Computed values

| compound | symmetry | theory | remark | energy of mixing ΔE_mix (reference states: BeHg2Te3 and BeHg2Se3, both in space group Cmc21) [meV per atom] |
|---|---|---|---|---|
| orthorhombic BeHg2TeSe2 | #36 | DFT-LDA | doubtful: it includes the strain energy of another functional's geometry | 16.08 |